Simulation summary

an optimally tuned hybrid (PBE-based, with a spin-orbit correction) run on H6NaReZr in F-43m, no. 216 finished: calculated excess of the least direct gap over the band gap, by the optimally tuned hybrid = 0.29 eV
PBE run on AlTc2U in Fm-3m, no. 225 finished: largest atomic moment = 0.65 μB, magnetisation = 0.00 T, size of the spin polarisation at Fermi level = 0.0 %, lead of parallel spins over the best other order = -2 meV per magnetic atom
r²SCAN run on BiLuMoO6 in Pca21, no. 29 (remark: without LO-TO splitting) finished: highest zone-center phonon = 908 cm⁻¹
HSE06 run on AgBiHgI6 in C2 finished: calculated least direct gap = 2.11 eV
PBEsol run on antifluorite Mg2Sn in Fm-3m, on the lattice of Mg2Pb finished: mean distance to the nearest neighbour = 2.957 Å, mean distance from the Sn site to its 8 nearest neighbours = 2.957 Å
SevenNet-0 (machine-learned potential) run on AgCuSn2 in P-3m1, no. 164 finished: lowest optical phonon at the zone centre (negative if imaginary) = 32.22 cm⁻¹
PBE run on Pd7Ga2 in C2/m finished: density = 10.80 g/cm³, energy above competing phases = 30 meV/atom, cohesive energy = 3.88 eV/atom, states at Fermi level = 0.46 per eV per atom
r²SCAN run on LiScF4 in I4/mcm finished: bulk modulus = 103 GPa
r²SCAN run on AlLa2 in P63/mmc, no. 194 finished: magnetic moment = 0.00 μB per atom
r²SCAN run on lithium titanium oxyphosphate in Aem2, no. 39 finished: density = 3.15 g/cm³, energy above competing phases = 50 meV/atom, cohesive energy = 5.77 eV/atom
r²SCAN run on Ni31Ge6Si6 in P321 finished: energy above competing phases = 18 meV/atom, states at Fermi level = 0.62 per eV per atom
r2SCAN+rVV10 run on RbBaMg3As3 in P4/nmm finished: density = 4.09 g/cm³, energy above competing phases = 31 meV/atom, cohesive energy = 3.21 eV/atom